First-principles data

Within r²SCAN, EuH2P2O7 (space group C2/c) is found to have an electron density of states mass of 0.33 m_e, an effective density of conduction states at 300 K of 4.7e+18 per cm³, a distance to the next conduction band of its spin of 1.32 eV, a distance to the conduction bottom of the other spin of 0.18 eV, a hole density of states mass of 36 m_e and an effective density of valence states at 300 K of 5.4e+21 per cm³.
Within r²SCAN, intermetallic Sr3Rh7Ga2 (space group R-3m) is found to have a permittivity at 633 nm (ε1) of -12 and a permittivity at 633 nm (ε2) of 22.
Within PBEsol, with HSE06's band energies, delafossite AgAlO2 (space group R-3m) is found to have an acoustic phonons' share of the electrons' resistance, to the nearest 5% of 20 %, a momentum relaxation time of electrons of 41 fs, an electron mobility from full matrix elements, along the best axis of 240 cm²/(V s), a size of the Seebeck coefficient with 10¹⁸ electrons per cm³, by that model of 390 μV/K, an electrons' density-of-states mass on HSE06's bands of 0.65 mₑ and an electron mobility in the basal plane, where the crystal is tetragonal, trigonal or hexagonal of 81 cm²/(V s).
the erbium osmium bromide Er4OsBr4 (space group C2/c) was studied in r2SCAN+rVV10, where its nearest neighbours (Er–Os) equals 2.84 Å and its nearest neighbours (Er–Br) equals 2.91 Å.
Within r²SCAN, Mn2Au6In (space group C2/m) is found to have a resistivity times mean free path along worst axis of 14.5 ×10⁻¹⁶ Ω m² and a spin polarisation of current of 44 %.
the Pd(001)–CaCO3(10−14) interface was studied in r2SCAN+rVV10 with HSE06 band edges, where its electron barrier equals 4.15 eV.
the tantalum vanadium silicide Ta2V3Si (space group P63/mmc) was studied in r²SCAN (remark: without LO-TO splitting), where its top optical phonon equals 439 cm-1.
the lanthanum palladium oxide La4Pd2O (space group I4/mmm) was studied in r²SCAN, where its states at the Fermi level equals 0.82 per eV per atom.